Task: estimate the HSE06+SOC result for Sn5SeS4 in C2/m.
Answer: ratio of electrical conductivity to relaxation time along the highest-conductivity axis at 300 K without doping 0.62 ×10¹⁸ per Ω m s, ratio of electrical conductivity to relaxation time along the highest-conductivity axis at 600 K without doping 4.7 ×10¹⁸ per Ω m s, ratio of electrical conductivity to relaxation time along the highest-conductivity axis at 900 K without doping 11 ×10¹⁸ per Ω m s, undoped conductivity-to-relaxation-time ratio in the second most conductive principal direction at 300 K 0.59 ×10¹⁸ per Ω m s, undoped conductivity-to-relaxation-time ratio in the second most conductive principal direction at 600 K 4.7 ×10¹⁸ per Ω m s and undoped conductivity-to-relaxation-time ratio in the second most conductive principal direction at 900 K 11 ×10¹⁸ per Ω m s

Q: What does r2SCAN meta-GGA give for LaY₂In₂ in P1̄?
A: The lanthanum 5d density of states at the Fermi energy per eV per lanthanum atom is 0.70, the lanthanum 4f density of states at the Fermi energy per eV per lanthanum atom is 0.059, the yttrium 4d density of states at the Fermi energy per eV per yttrium atom is 0.64, the indium 5s density of states at the Fermi energy per eV per indium atom is 0.022 and the indium 5p density of states at the Fermi energy per eV per indium atom is 0.29.

Task: estimate the r²SCAN+D3(BJ)-ATM result for the neutral niobium vacancy in TiNbV in P4/nmm (supercell of 24 atoms).
Answer: average DOS within approximately ±0.4 eV of the Fermi level 1.370 states/eV per atom

Task: estimate the CHGNet 0.3.0 (machine-learned potential) result for Sr2Bi2O7 in Imma (-2.4% uniaxial strain along [001], other dimensions held).
Answer: lowest zone-centre optic mode frequency (negative when imaginary) -180.2 cm^-1

Q: What does r²SCAN+U give for MnTi₂O₆ in P4₂/mnm?
A: The calculated density is 4.52 g/cm3 and the formation energy ΔE_cp relative to the most competing phases is 17 meV atom⁻¹.

Task: estimate the r²SCAN+rVV10 result for K₂CeI₄Br₂ in C2/m.
Answer: number of electrons in occupied 3p states per K atom 6.0, barycentre of the filled part of the K 3p band referenced to the valence band edge E_v -13.04 eV, number of electrons in occupied 5d states per Ce atom 2.1, number of electrons in occupied 4f states per Ce atom 1.0, barycentre of the filled part of the Ce 4f band referenced to the valence band edge E_v -0.82 eV and number of electrons in occupied 5p states per I atom 5.3

Task: estimate the r2SCAN meta-GGA result for orthorhombic PtSi in Pnma (+2% uniaxial strain along [001], other dimensions held).
Answer: average DOS within approximately ±0.2 eV of the Fermi level 0.242 states/eV per atom, E_strain 5.705 meV atom⁻¹ and uniaxial stress σ (positive in tension) 5.729 GPa

Task: estimate the rVV10 result for NbTa₄PtAl₂ in Pm (remark: doubtful).
Answer: average DOS within approximately ±0.2 eV of the Fermi level 0.598 states/eV per atom